Computed values

r2SCAN with spin–orbit coupling gives electrons in NdBi2O4I in P4/mmm a S (600 K, doping 1e+18 cm⁻³) of -426 μV K⁻¹, a S (600 K, doping 1e+19 cm⁻³) of -234 μV K⁻¹ and a S (600 K, doping 1e+20 cm⁻³) of -83 μV K⁻¹. N12-SX gives the (11-20) surface of KCdSbCl6 in P312 (6.8 Å film) a computed minimum direct energy gap of 4.873 eV. DFT (r2SCAN) predicts that tetragonal MnMg3Se4 in P-42m (remark: doubtful) has an orientationally averaged effective hole mass (harmonic average) of 0.950 m_0. DFT (r2SCAN) predicts that a cubic U3Ni3Sn4(110) slab in I-43d has a specific surface energy of 1.3 J m-2. r2SCAN+rVV10 gives Fm-3m strontium fluoride (111) deposited on Fm-3m iridium(111) (remark: this method missed its lab check) a film material's bulk k-value (static, out-of-plane) of 6.49 and a surface-normal component of the film material's bulk electronic dielectric tensor of 2.18. r2SCAN with spin–orbit coupling gives holes in TeO3 in Pnma a S (600 K, doping 1e+18 cm⁻³) of 810 μV K⁻¹, a S (600 K, doping 1e+19 cm⁻³) of 611 μV K⁻¹, a S (600 K, doping 1e+20 cm⁻³) of 414 μV K⁻¹ and a S (600 K, doping 1e+21 cm⁻³) of 222 μV K⁻¹. DFT (r2SCAN) predicts that orthorhombic TiCuGaAl in Pmmm has an imaginary part of the interband dielectric function at 3 eV of 12 and an imaginary part of the interband dielectric function at 5 eV of 14. DFT-PBEsol predicts that a rhombohedral FeCo3(11-20) slab in R-3m (7.4 Å slab) has a specific surface energy of 2.9 J m-2. DFT (r2SCAN) gives Mn substituting for Nb in NbW3 in P42/mmc (1 in 8) a lattice parameter along the a axis of 5.100 Å, a c-axis lattice parameter of 5.040 Å, an average of the 14 shortest interatomic distances from the doping site of 2.924 Å and a relative change in volume per atom of -1.173 %. DFT (r2SCAN) predicts that La2Ni in C2/m has a net magnetization of 0.058 T and a spin polarization of the density of states at the Fermi level of 1 %. DFT (r2SCAN) gives NbPt6Cu in P4/mmm a partial DOS of Nb 4d states at E_F per eV and Nb atom of 0.52, a partial DOS of Pt 5d states at E_F per eV and Pt atom of 0.83 and a partial DOS of Cu 3d states at E_F per eV and Cu atom of 0.42. HSE06 with r2SCAN's spin-orbit shift gives a vertical PtSTe/ZrSeS heterostructure of monolayers (remark: unreliable, as it has next to no gap) a computed energy gap of ZrSeS of 1.376 eV and a computed energy gap of PtSTe of 1.230 eV. DFT (r2SCAN) predicts that tetragonal Pt5Be4Zn in P4/mmm has a partial DOS of Pt 5d states at E_F per eV and Pt atom of 0.14 and a partial DOS of Zn 3d states at E_F per eV and Zn atom of 0.008. r2SCAN with HSE06 band edges gives a vacancy on the bismuth sublattice (V_Bi) in monoclinic Sr2Bi2O5 in P2_1/m (at (0.62, 0.25, 0.04), Wyckoff 2e, for the growth condition that minimizes the defect's E_f) an energy of formation for net charge +2 with the electron chemical potential at the VBM of 1.31 eV, an energy of formation for net charge +1 with the electron chemical potential at the VBM of 1.66 eV, an energy of formation for net charge 0 with the electron chemical potential at the VBM of 2.64 eV, an energy of formation for net charge -1 with the electron chemical potential at the VBM of 4.29 eV and an energy of formation for net charge -2 with the electron chemical potential at the VBM of 7.34 eV. DFT (r2SCAN) gives orthorhombic Al2Te3 in Imm2 a crystallographic density D_x of 4.432 g/cm3, an average nearest-neighbour interatomic distance of 2.597 Å, a lattice parameter along the a axis of 4.195 Å, a lattice constant b of 12.68 Å, a c-axis lattice parameter of 6.150 Å and an average distance from the Te site to the atoms in its nearest-neighbour shell of 2.642 Å. Experiment gives Al2Te3 (defect wurtzite) a density of 4.5 g/cm³. DFT (r2SCAN) gives tetragonal Zr12AlSn3 in P4/mmm a computed SOC-corrected band gap of 0.00 eV. r2SCAN+D3(BJ) gives C4H9NO4Se in Pc (at 3 GPa) a d_max from Se to its first coordination shell of 1.932 Å and a ΔV/V_0 of -11.75 %. DFT (r2SCAN) gives orthorhombic Y3Ni4Ga4 in Immm an optical absorption per unit volume of a small spherical particle in water between 400 and 700 nm of 24 μm²/μm³ and an optical absorption per unit volume of a small spherical particle in water between 700 and 1350 nm of 4.9 μm²/μm³. hybrid DFT (HSE06) gives Ba4PdO6 in R-3c a computed direct band gap of 2.90 eV and a computed SOC-corrected band gap of 2.90 eV. DFT (r2SCAN) gives orthorhombic Ti3GeC in Cmcm a partial DOS of Ti 3d states at E_F per eV and Ti atom of 0.90, a partial DOS of Ge 4s states at E_F per eV and Ge atom of 0.007, a partial DOS of Ge 4p states at E_F per eV and Ge atom of 0.15 and a partial DOS of C 2p states at E_F per eV and C atom of 0.053. r2SCAN+rVV10 shifted to the HSE06 gap predicts that triclinic C15H9BrCl2O in P-1 has a direct optical absorption onset E_onset at 10 μm⁻¹ of 3.11 eV, an optical absorption coefficient for vertical transitions at a wavelength of 589 nm of 0.00 per μm and a theoretical maximum power conversion efficiency of a 0.5 μm thick solar cell from direct absorption of 4.5 %. DD-RSH-CAM predicts that trigonal Sr2PdPtO6 in P312 has a computed bandgap energy of 4.5 eV. DFT (r2SCAN) gives hexagonal La2Si3O9 in P6_3/m a mean Bader atomic volume of lanthanum of 19.6 Å^3, a mean Bader atomic volume of silicon of 2.8 Å^3 and a mean Bader atomic volume of oxygen of 16.8 Å^3. DFT (r2SCAN) predicts that CsTlF3 in Fm-3m has a single-crystal elastic constant C11 of 71.1 GPa, a single-crystal elastic constant C12 of 18.7 GPa and a single-crystal elastic constant C44 of 6.8 GPa. DFT (r2SCAN) predicts that tetragonal MgPd9Bi2 in P4/mmm has a distance between the nearest magnesium and palladium atoms of 2.79 Å, a shortest Pd–Pd distance of 2.79 Å and a distance between the nearest palladium and bismuth atoms of 2.83 Å. r2SCAN with spin–orbit coupling gives monoclinic C15H12ClNO2 in C2 a spin splitting of the valence band of 0.00 meV and a magnitude of the conduction-band spin splitting of 0.00 meV. r2SCAN+U predicts that monoclinic Ca2NiCoSi4O12 in C2 (at T = 300 K) has a cutoff frequency for 50% of the phonon heat transport of 88 1/cm and a cutoff frequency for 90% of the phonon heat transport of 263 1/cm. rev-vdW-DF2 predicts that rhombohedral AlGeTe in R-3m has a lowest optical phonon frequency at Γ (imaginary shown as negative) of 42.80 1/cm. hybrid DFT (HSE06) gives orthorhombic FeAu2In in Pmmm a net spin moment of 0.0 μB/atom. GAM predicts that orthorhombic CaLaLiSSe2 in Cmcm has an atomic volume of 26 Å³ per atom. r2SCAN+U gives monoclinic RbCr(C2O4)2·2H2O in C2/m a mean vibrational wavenumber of the Rb sublattice of 72 1/cm, a mean vibrational wavenumber of the Cr sublattice of 326 1/cm, a mean vibrational wavenumber of the H sublattice of 1672 1/cm, a mean vibrational wavenumber of the C sublattice of 949 1/cm and a mean vibrational wavenumber of the O sublattice of 497 1/cm. DFT (r2SCAN) gives Sr2NF in R3m a dE_g/dP of 62.0 meV/GPa, a computed slope of E_g versus the natural logarithm of volume of -3.39 eV, a computed hydrostatic deformation potential of the lowest direct gap (dE/d ln V) of -3.59 eV and a bulk modulus B of 54.6 GPa.